crystal & symmetry & functional & result \\
\hline
orthorhombic Ca$_{3}$Nb$_{3}$Ir$_{6}$AlZn$_{2}$ & #22 & MACE-MPA-0 (machine-learned potential) & unit cell volume (Z = 4) 1167 Å³; volume per atom 19.45 Å³ \\
monoclinic ordered PbS$_{0.4}$Te$_{0.6}$ & #12 & r²SCAN & unit cell volume (20 atoms) 626.8 Å³ \\
rhombohedral MgLa$_{2}$VO$_{6}$ & #148 & HSE & unit cell volume (hexagonal axes) 354.4 Å³; number of atoms in the cell 30 \\
monoclinic Cs$_{2}$HfF$_{4}$Br$_{2}$ & #12 & GGA-PBEsol & unit cell volume (Z = 2) 494.8 Å³ \\
rhombohedral ordered K$_{0.5}$Na$_{0.5}$I & #166 & r2SCAN+rVV10 & unit cell volume (hexagonal axes) 451.2 Å³; number of atoms in the cell 12 \\
α-SrSiO$_{3}$ & #15 & LAK & unit cell volume 903.6 Å³; number of atoms in the cell 60 \\
rhombohedral CdHg$_{4}$Se$_{5}$ & #160 & GGA-PBEsol & unit cell volume (hexagonal axes) 865.8 Å³; number of formula units Z 3 \\
Ruddlesden–Popper Na$_{2}$La$_{2}$Ti$_{3}$O$_{10}$ & - & r²SCAN & unit cell volume 422.3 Å³; number of formula units Z 2 \\
CsNO3 & Pmmn & rev-vdW-DF2 & unit cell volume 173.1 Å³; number of formula units Z 2 \\
orthorhombic PdNi$_{2}$ & #71 & MACE-MPA-0 (machine-learned potential) & unit cell volume 75.22 Å³; number of atoms in the cell 6 \\
orthorhombic MnCo$_{2}$Ru$_{3}$ & #38 & GGA-PBEsol & unit cell volume 140.7 Å³; number of atoms in the cell 12 \\
tetragonal Ni$_{5}$AgP & #123 & GGA-PBEsol & unit cell volume 82.27 Å³; number of atoms in the cell 7; volume per atom 11.75 Å³ \\